Simulation summary

With TM, we obtain for MgAg2SiS2TeSe (Cc) a mean electron mass of 0.60 electron masses.
With r2SCAN, we obtain for Al8Cr4Er (No. 139) an elastic constant (C11) of 237 GPa, an elastic constant (C12) of 29.8 GPa, an elastic constant (C13) of 41.6 GPa, an elastic constant (C33) of 190 GPa, an elastic constant (C44) of 88.4 GPa and an elastic constant (C66) of 75.2 GPa.
With r2SCAN, we obtain for Cu2RbCs3P2 (No. 6) a theoretical band gap of 0.9 eV.
Calculations on Fe3YSr2O8 (No. 123) with r²SCAN+U yield a vibrational free energy (50 K) of 58 meV/atom, a vibrational free energy (100 K) of 56 meV/atom, a vibrational free energy (200 K) of 46 meV/atom, a vibrational free energy (298 K) of 27 meV/atom, a vibrational free energy (600 K) of -67 meV/atom and a vibrational free energy (1000 K) of -249 meV/atom.
Calculations on SrCaNI (P-3m1) with LDA yield a theoretical band gap of 2.1 eV.
With r²SCAN+rVV10, we obtain for P4/nmm NdSF(001) grown on Fm-3m CaS(100), lattice match 2 a work of separation of 0.333 J/m², a shortest distance across of 3.17 Å and an interface dipole of 0.247 eV.
With r²SCAN+U, we obtain for V2Ni2EuO8 (No. 148) a magnetisation of 0.54 T.
Calculations on GaAlTe2 (No. 129) with AM05 (remark: doubtful: the k-mesh, or the interpolation on it, may be too coarse) yield a density of states within about 0.2 eV of the Fermi level of 0.422 states/eV per atom.
Calculations on Sn5Sb2 (No. 166) with rev-vdW-DF2 yield a net moment of 0.0 μB per atom.
With r2SCAN, we obtain for RhV5Ge2 (No. 115) a mean Bader charge (V) of 0.64 e, a mean Bader charge (Rh) of -1.14 e and a mean Bader charge (Ge) of -1.04 e.
Calculations on a MnNaRb2O4(010) slab (No. 11) (top layer O, then Rb2NaMnO2, from the bulk band edges) with r²SCAN+U yield a surface electron affinity of 2.6 eV.
Calculations on AgMnSc2 (No. 123) with r2SCAN (remark: doubtful: it includes the strain energy of another functional's geometry) yield an energy of formation of -0.1 eV per atom.
Calculations on SnGe3RuP4 (No. 1) with PET-MAD-S 1.6 (machine-learned potential) yield a shear modulus (Hill average) of 63.12 GPa, a Young's modulus (Hill average) of 155.7 GPa, a highest zone-centre vibration of the computed cell of 383.2 cm⁻¹, an energy of mixing from Ge4RuP4 and Sn4RuP4 in the P1 structure of 32.30 meV/atom, a Poisson's ratio (Hill average) of 0.233 and a longitudinal speed of sound in a polycrystal of 5.793 km/s.
Calculations on Ba2CuAsO (P21/m) with r²SCAN+rVV10 yield a highest phonon frequency of 450 cm-1, a highest longitudinal phonon frequency at gamma of 450 cm-1, a mean phonon frequency of 145 cm-1, a Debye temperature of the mean phonon frequency of 278 K, a widest phonon gap of 102 cm-1 and a zero point energy of 26.9 meV/atom.
Calculations on beta-Bi2Rh with r²SCAN+rVV10 yield a colour CIELAB (L*) of 77, a colour CIELAB (a*) of 1, a colour CIELAB (b*) of 1 and a colour CIELAB (C*) of 1.
Calculations on W3HfTa2 (No. 65) with r2SCAN yield a density of 17.52 g/cm³, a mean distance to the nearest neighbour of 2.770 Å, a lattice constant a of 3.250 Å, a lattice constant b of 4.665 Å, a lattice constant c of 13.65 Å and a mean distance from the Hf site to its 8 nearest neighbours of 2.857 Å.